First-principles data

| Formula | Space group | System | observed | Theory | Result |
|---|---|---|---|---|---|
| In5Tb3S12 | P2_1/m | - | - | DFT-r2SCAN | effective hole mass parallel to b 1.2 m_0; hole mass 20° off [101] 11 m_0; hole mass 16° off [10−1] 13 m_0 |
| ThCr2Si2-type Co2SrP2 | - | - | - | DFT-r2SCAN | compression modulus 91 GPa |
| CdSe | Fm-3m | +3.6% shear strain between [110] and [001] | - | DFT-PBEsol | DOS within ~0.2 eV of EF 0.295 states/eV per atom; mean Fermi velocity ⟨vF⟩ 4.191 10⁵ m/s; strain energy Es 2.182 meV per atom; shear component of the stress tensor 0.920 GPa |
| OsSbTe | P2_1/c | - | density 10.96 g/cm³ (arsenopyrite type, 298 K, X-ray density) | DFT-r2SCAN | distance to the convex hull 0.0 meV per atom; cohesive energy of the solid 4.44 eV/atom; ρ 10.82 g/cm³; E_form (SOC) -0.113 eV/atom |
| Pt4NiCo3 | I4/mmm | - | - | r2SCAN with spin–orbit coupling | orbital magnetic moment of nickel with spins along c 0.039 μB |
| Al2Ti6P | P-62m | - | - | DFT-r2SCAN | compression modulus 133 GPa |
| InCo2FeN | P4/mmm | - | - | DFT-r2SCAN | average volume per atom 11.4 Å³ per atom |
| (101) AuIrSr4 surface | P4/mmm | 8.5 Å film | - | DFT-r2SCAN | DOS within ~0.2 eV of EF 0.420 states/eV per atom |